Computed values

Cd2Sn2SSe3 [R3m, No. 160] by r2SCAN → volume of the unit cell (hexagonal axes) 585.4 Å³, number of atoms in the cell 24, volume per atom 24.39 Å³
YLiSTe [R-3m] by PET-OMAD-S (machine-learned potential) → volume of the unit cell (hexagonal axes, Z = 6) 580.9 Å³
strontium nickel oxide (Sr2NiO3) [Immm, No. 71] by optPBE-vdW → volume of the unit cell (Z = 2) 174.9 Å³
CaC2-type barium acetylide by r2SCAN+D4 → volume of the unit cell (6 atoms) 137.6 Å³, volume per atom 22.93 Å³
BaTe3O8 [P42/m] by HSE06+D3 → volume of the unit cell 323.5 Å³, number of formula units Z 2
cadmium zinc sulfide (Cd4ZnS5) [R3m, No. 160] by PBEsol → volume of the unit cell (hexagonal axes) 706.9 Å³, number of formula units Z 3
Cd3Zn5S8 [P3m1] by Stillinger-Weber (force field) → volume of the unit cell (16 atoms) 344.7 Å³
Na2SeS4 [P21212] by rev-vdW-DF2 → volume of the unit cell 347.3 Å³, number of atoms in the cell 14
Ir3Pt2Tl2KTe10 [C2/m, No. 12] by r2SCAN → volume of the unit cell (36 atoms) 1108 Å³
cubic BaF2 [Fm-3m] by PBE+D3 → volume of the unit cell (12 atoms) 239.0 Å³
barium lead gallium oxide (BaPbGa4O8) [Pm, No. 6] by PBEsol → volume of the unit cell (Z = 1) 216.5 Å³
lead silver zinc phosphide (Pb3Ag2Zn2P4) [P-3m1, No. 164] by PET-OMat-S (machine-learned potential) → volume of the unit cell 245.5 Å³, number of atoms in the cell 11, volume per atom 22.32 Å³